Computed values

[r²SCAN+rVV10] rhombohedral Tl3SbTe3 (R3m, rhombohedral): cell volume V (hexagonal axes, Z = 3) = 744.2 Å³